We ran TPSS on HfScAl (P63/mmc) and found that its volume of the unit cell is 120.8 Å³ and its number of atoms in the cell is 6.
We ran PBE on AuBe12 (I4/mmm) and found that its unit-cell volume is 229.6 Å³ and its number of formula units Z is 2.
We ran PET-OMAD-S+D3(BJ) (machine-learned potential) on 2H-InAs and found that its unit cell volume is 109.5 Å³ and its number of atoms in the cell is 4.
When Al₄CuTi (P3m1, trigonal) is calculated with r2SCAN, the volume of the conventional unit cell (6 atoms) is 92.26 Å³.
When Cd₃SSeTe (P3m1, trigonal) is calculated with Stillinger-Weber (force field), the unit cell volume is 171.8 Å³ and the number of atoms in the cell is 6.
When Ti2MoW3Al10 (P4mm) is calculated with LDA, the unit-cell volume (16 atoms) is 236.2 Å³.
When cubic TiBaO₃ (Pm3̄m, cubic) is calculated with PBEsol, the unit-cell volume (5 atoms) is 63.86 Å³.
When GaIn₃Te₂Se₂ (P3m1, trigonal) is calculated with PBE+D3(BJ), the cell volume V is 245.0 Å³ and the number of formula units Z is 1.
We ran r²SCAN+rVV10 on SbF₅ (C2/c, monoclinic) and found that its unit-cell volume is 320.9 Å³ and its number of atoms in the cell is 24.
We ran r²SCAN+rVV10 on Y2ScTe4 (C2/m) and found that its unit cell volume (Z = 2) is 442.4 Å³.
When Pb₃Pt₄Ti₄Si (Pmm2, orthorhombic) is calculated with PET-OMat-S (machine-learned potential), the cell volume V is 241.2 Å³ and the number of atoms in the cell is 12.
We ran r2SCAN on Ti₅As₃ (Pnma, orthorhombic) and found that its unit cell volume is 511.0 Å³, its number of atoms in the cell is 32 and its volume per atom is 15.97 Å³.